Simulation summary

Task: estimate the r2SCAN+rVV10 result for RbCeBr5 in C2/c.
Answer: electron effective mass along c 46 m0

Task: estimate the r2SCAN+rVV10 result for BaCaZnTe3 in Cmcm.
Answer: conduction-band effective mass along a 0.20 m0, electron effective mass along b 0.66 m0 and electron effective mass along c 0.76 m0

Task: estimate the r2SCAN+U result for MgMnB2O5 in P-1.
Answer: conduction-band effective mass 18° off the bc-plane normal 0.40 m0, conduction-band effective mass at 12° from [1−11] 0.55 m0 and conduction-band effective mass at 12° from [011] 0.59 m0

Q: What does r2SCAN+U give for SrAg2MnV2O8 in C2/c?
A: The electron effective mass at 15° from the c axis is 0.96 m0, the conduction-band effective mass 15° off the bc-plane normal is 1.3 m0 and the electron effective mass along b is 1.4 m0.

Q: What does r2SCAN+rVV10 give for AgAsS3 in Pnma?
A: The conduction-band effective mass along a is 0.91 m0, the electron effective mass along b is 1.2 m0 and the electron effective mass along c is 2.2 m0.

Q: What does DFT-r2SCAN give for NbO2F in Ima2?
A: The conduction-band effective mass along a is 0.42 m0 and the electron effective mass along b is 0.71 m0.

Task: estimate the r2SCAN+rVV10 result for Rb2PuO2Cl4 in C2/m.
Answer: electron effective mass along b 6.3 m0

Q: What does r2SCAN+U give for K3FeV2O8 in P-3m1?
A: The electron effective mass in the ab plane is 1.7 m0 and the electron effective mass along c is 12 m0.

Task: estimate the r2SCAN+rVV10 result for C18H17ClO2S in P-1.
Answer: conduction-band effective mass at 14° from [110] 16 m0 and conduction-band effective mass at 11° from [1−10] 24 m0

Q: What does r2SCAN+U give for MnPO4 in Pnma?
A: The electron effective mass along b is 1.9 m0, the electron effective mass along c is 2.4 m0 and the conduction-band effective mass along a is 2.7 m0.

Q: What does r2SCAN+rVV10 give for C8H8Cl2N2 in P21/c?
A: The electron effective mass along b is 4.5 m0, the conduction-band effective mass at 22° from [101] is 4.7 m0 and the conduction-band effective mass at 16° from [10−1] is 41 m0.

Q: What does r2SCAN+U give for NiFe(PO4)2 in R3?
A: The electron effective mass in the ab plane is 5.5 m0.